Calculated properties

compound; space group; method; result
α-quartz GeO2; P3221; PBEsol; volume of the unit cell (9 atoms) 123.3 Å³
Ti2W5; Fmmm; PET-MAD-S 1.6 (machine-learned potential); "volume of the unit cell (28 atoms) 449.3 Å³; volume per atom 16.04 Å³"
Ga₃Al₂Sb₅; Imm2; PBEsol; "volume of the conventional unit cell 577.8 Å³; number of formula units Z 2"
PdAlSn; F-43m; r2SCAN; conventional cell volume (Z = 4) 233.9 Å³
Sr₇TeI₁₂; R3̄; r²SCAN+rVV10; "unit-cell volume (hexagonal axes) 2777 Å³; number of formula units Z 3"
MgGd₂Ge₂; P4/mbm; PBEsol; "volume of the unit cell 222.2 Å³; number of atoms in the cell 10"
Pb₃SnTe₄; R3̄m; PET-OMAD-S (machine-learned potential); cell volume (hexagonal axes, Z = 3) 787.6 Å³
SnPbAs₂; R3m; rVV10; "unit cell volume (hexagonal axes, 12 atoms) 326.0 Å³; volume per atom 27.17 Å³"
ScInNb₂S₈; P2; HSE06; "volume of the unit cell 256.3 Å³; number of atoms in the cell 12"
PdNiSn; P4/nmm; r²SCAN-L; volume of the conventional unit cell (6 atoms) 97.41 Å³
HfTiCl8; P2; PET-MAD-S 1.6+D3(BJ) (machine-learned potential); "unit cell volume 259.7 Å³; number of atoms in the cell 10; volume per atom 25.97 Å³"
Ho₂(SeO₃)₃; P6₃/m; r²SCAN+rVV10; "conventional cell volume 476.3 Å³; number of formula units Z 2"
In3AlGa2P6; C2/m; PBEsol; "cell volume V 439.2 Å³; number of atoms in the cell 24; volume per atom 18.30 Å³"
SrCaNF; R3m; PET-MAD-S 1.6 (machine-learned potential); "volume of the conventional unit cell (hexagonal axes) 206.4 Å³; number of formula units Z 3"
Mg3CdGe2Si2N8; P1; PET-OMat-S (machine-learned potential); unit cell volume (16 atoms) 189.0 Å³
ZnCdHg₂S₄; I4̄; PBEsol+D3(BJ); "unit cell volume 366.4 Å³; number of atoms in the cell 16"
YGaSiGe; P4/mmm; r2SCAN; "cell volume 151.9 Å³; number of formula units Z 2"
Na₂Te; P6₃/mmc; PBE; "unit cell volume 171.6 Å³; number of formula units Z 2; volume per atom 28.59 Å³"
Zr₄N₂SbS; P6̄m2; PBEsol; "unit cell volume (Z = 1) 125.8 Å³; volume per atom 15.73 Å³"
Au₄Sn₃GeAs₄; P1; r²SCAN+D3(BJ)-ATM; "unit cell volume 286.2 Å³; number of atoms in the cell 12; volume per atom 23.85 Å³"
Ni₃Sn₂Sb₂; C2/m; PET-OMat-S (machine-learned potential); "unit cell volume 258.1 Å³; number of formula units Z 2"
Li₄ZnN₂; R3̄m; r2SCAN; "volume of the conventional unit cell (hexagonal axes, Z = 3) 214.3 Å³; volume per atom 10.20 Å³"
In₂GaP₃; P3m1; PET-OMAD-S (machine-learned potential); "unit cell volume 141.9 Å³; number of formula units Z 1"
SrCa₂Mg; P4/mmm; r2SCAN; "conventional cell volume 162.0 Å³; number of formula units Z 1; volume per atom 40.51 Å³"
SnO₂; Pnma; r²SCAN+rVV10; unit-cell volume (Z = 4) 137.8 Å³
TiTa; P3m1; PET-OMat-S (machine-learned potential); unit cell volume (Z = 3) 108.2 Å³
SrCu₂SnSe₄; Ama2; r²SCAN+rVV10; "unit cell volume 786.6 Å³; number of formula units Z 4"
rock-salt CdS; -; WC; "cell volume (8 atoms) 158.5 Å³; volume per atom 19.82 Å³"
Re₄OsN; P6̄m2; r2SCAN; "unit cell volume (Z = 1) 77.58 Å³; volume per atom 12.93 Å³"
ReSTe; P6₃mc; LDA; unit cell volume (6 atoms) 118.5 Å³
KLiFe₂Cl₈; C2/m; r²SCAN+U+rVV10; "volume of the unit cell 636.2 Å³; number of formula units Z 2"
spinel Lu₂MnS₄; -; r2SCAN; "volume of the unit cell 1295 Å³; number of atoms in the cell 56"